Simulation summary

| compound | space group | method | result |
|---|---|---|---|
| C12H10CoKN10 | C2/c | r²SCAN+rVV10 | cell volume 1586 Å³; number of formula units Z 4 |
| zinc tin arsenide | R3m | r²SCAN+rVV10 | cell volume (hexagonal axes) 299.5 Å³; number of formula units Z 3; volume per atom 24.96 Å³ |